Simulation summary

Crystal & Space group & Case & Method & Result \\
\hline
rhombohedral Lu2Zn17 & R-3m & - & r2SCAN & mean Bader charge (Lu) 1.59 e; mean Bader charge (Zn) -0.19 e \\
Li3Ca2PaSe6 & C2/m & - & r2SCAN shifted to the HSE06 gap & onset of direct absorption at 1 per μm 2.96 eV; calculated onset above band gap 0.13 eV; onset of direct absorption at 10 per μm 3.28 eV; direct absorption at 589 nm 0.00 per μm; efficiency of an ideal solar cell 0.5 μm thick by direct absorption 4.7 % \\
triclinic Pb6B10O21 & P-1 & germanium on the boron site & HSE06 & transition level above valence band (+1/-1) 2.49 eV; transition level below conduction band (+1/-1) 1.87 eV; transition level above valence band (-1/-2) 4.22 eV; transition level below conduction band (-1/-2) 0.14 eV; transition level above valence band (-2/-3) 4.28 eV; transition level below conduction band (-2/-3) 0.08 eV \\
orthorhombic BaTh2NpN5 & Immm & 237Np Mössbauer spectrum & r2SCAN & isomer shift against NpAl2 (Np) -39 mm/s \\